r²SCAN run on Cs2AuPO4 (C2/m) finished: volume of the unit cell = 805.4 Å³, number of atoms in the cell = 32